Computed values

With HSE06 + SOC, we obtain for holes in CaGaTaO5 (C2/c) a Seebeck coefficient at 900 K and a carrier concentration of 1e+18 cm⁻³ of 812 μV K⁻¹, a Seebeck coefficient at 900 K and a carrier concentration of 1e+19 cm⁻³ of 613 μV K⁻¹, a Seebeck coefficient at 900 K and a carrier concentration of 1e+20 cm⁻³ of 415 μV K⁻¹ and a Seebeck coefficient at 900 K and a carrier concentration of 1e+21 cm⁻³ of 218 μV K⁻¹.

Calculations on chalcopyrite LiInTe2 (I-42d) (at 300 K) with r2SCAN+rVV10 yield a κ_L,a of 4.0 W/m·K, a κ_lat (b axis) of 4.0 W/m·K and a lattice thermal conductivity along the c axis of 5.3 W/m·K.

Calculations on the (210) face of OsGe (P213) with r2SCAN meta-GGA yield a surface energy of 1.80 J/m².

With r2SCAN meta-GGA, we obtain for TiCoSi (P-62m) a main component V_zz of the EFG tensor at Ti of 1.31 ×10²¹ V/m², a Ti quadrupolar asymmetry parameter η_Q of 0.63, a Ti NQCC (absolute value) of 7.84 MHz, a highest zero-field quadrupole resonance frequency of the Ti nuclei of 1.61 MHz, a main component V_zz of the EFG tensor at Si of 1.43 ×10²¹ V/m² and a Si quadrupolar asymmetry parameter η_Q of 0.88.

With r2SCAN meta-GGA, we obtain for ilmenite CdSnO3 an atomic volume of 13.1 Å3/atom.

Calculations on ordered Ge2.5Si1.5C3 (Cm) with PET-OMat-S (machine-learned potential) yield a Debye temperature (elastic) of 654.8 K.

Calculations on MgFeInO4 (Imma) with r2SCAN+U yield a distance to the convex hull of 54 meV/atom and a theoretical density of 5.32 g/cm³.

Calculations on AcBi2 (C2/m) with linear response in r2SCAN yield an EPC constant λ calculated with r2SCAN of 0.55.